- In2UO6 (space group No. 60): r²SCAN+rVV10 B0 154 GPa
- BiSbOS2 (space group No. 129): TASK directionally averaged hole effective mass (harmonic mean) 0.063 m_e
- CaRuGa2 (space group No. 62), neutral Ru-site vacancy (VRu), under ruthenium-rich conditions: r2SCAN formation energy before relaxation 1.39 eV, change in net magnetic moment 0.0 Bohr magnetons
- Li5Cd4 (space group No. 164): r2SCAN D_calc 4.849 g cm⁻³, mean nearest-neighbor separation 2.837 angstrom, cell length a 4.712 angstrom, unit-cell edge length c 8.627 angstrom, mean bond length between the Cd site and its 14 nearest neighbours 3.071 angstrom
- film of FeAs2(010) [Pnnm] on CsAgO(110) [I4/m]: r²SCAN+rVV10 work of interfacial separation 0.358 J/m², shortest interfacial contact distance 3.24 angstrom, interfacial dipole 2.02 eV
- URe2 (space group No. 63): r2SCAN intraband plasma frequency 3.04 eV, √⟨v_F²⟩ 2.33 ×10⁵ m/s, ρλ 14.2 ×10⁻¹⁶ Ω m², minimum plasma frequency 2.74 eV, maximum plasma frequency 3.25 eV, figure of merit ρλ along the optimal transport axis 12.7 ×10⁻¹⁶ Ω m²
- Tl4SiSe4 (space group C2/c): r²SCAN+rVV10 valence-band separation Ev1 − Ev2 0.00 eV
- Na3Tl2NbSe6 (space group No. 12): r²SCAN+rVV10 R(450 nm) 22 %, R(550 nm) 28 %, R(633 nm) 31 %, R(650 nm) 31 %
- Hf2PdAu6 (space group C2/m): r2SCAN reflection dip wavelength λ_dip 390 nm, reflectance R(λ_dip) 45 %
- CrPt5P (space group P4/mmm), spins alternating (001) planes: r²SCAN-L net magnetization 0.00 Bohr magnetons per atom
- monazite-type CaSO4: r²SCAN+rVV10 enthalpy of formation -2.42 eV per atom; vs experimental value: CaSO4 (Cmcm): formation enthalpy = -1434.1 kJ/mol (298 K, insoluble form)
- Zr5Sn4 (space group No. 193), Sn_Zr + Zr_Sn antisite pair, charge: 0: r2SCAN antisite pair formation energy (nearby sites) 3.10 eV
- Zr3Ir6FeCo2 (space group No. 12): PBEsol+DMFT (remark: not the ground state) computed band gap Eg 0.00 eV
- Zr2NiSbP (space group P63/mmc), +1.2% biaxial strain in the (0001) plane: PBEsol+DMFT maximum PM-phase persistent d-shell moment 0.028 Bohr magnetons, instantaneous d-shell moment (maximum over sites) 0.985 Bohr magnetons, quasiparticle mass enhancement 1/Z 1.035
- C14H14N2 (space group No. 2): r²SCAN + spin-orbit coupling r2SCAN gap with SOC 2.98 eV
- Cu2MgGeTe4 (space group I-42m): r²SCAN's bands fitted to HSE06's (with spin-orbit coupling) band-gap energy of the bands employed, from HSE06 with spin-orbit coupling (SOC) 0.71 eV
- LaPdAg2In4 (space group No. 166): r2SCAN dNN(Ag–In) 2.79 angstrom, dNN(Pd–In) 2.85 angstrom, dNN(La–In) 3.30 angstrom
- PbTi3O7 (space group No. 11): HSE06 computed band gap Eg 3.32 eV
- Y4GePTe2 (space group No. 10): r²SCAN+rVV10 ε1 at 633 nm 7.3, absorptive part ε2 of the complex permittivity for 633 nm light 9.2
- Ba3In3Al2 (space group No. 63): r2SCAN enthalpy of formation -0.48 eV per atom
- Tl2HfBr2I4 (space group No. 12): WC directionally averaged hole effective mass (harmonic mean) 1.352 m_e
- Ba5Sb (space group No. 123): r2SCAN antimony electric field gradient (Vzz) 9.46 ×10²¹ V/m², EFG asymmetry (Sb) 0.00, Sb quadrupolar coupling constant CQ (absolute value) 124 MHz, highest-frequency Sb NQR line 37.3 MHz
- CaIr2Ga9 (space group P6/mmm): r2SCAN R(450 nm) 59 %, R(550 nm) 60 %, R(633 nm) 58 %, R(650 nm) 57 %
- alpha-Si3N4: r²SCAN shifted to the HSE06 gap ordinary refractive index at 589 nm 1.99, index of refraction along c at a wavelength of 589 nm 1.98; vs experimental value: refractive index = 2.05 (α, at 589 nm, in the basal plane), refractive index = 2.02 (α, single crystal, at 589 nm, along c, immersion)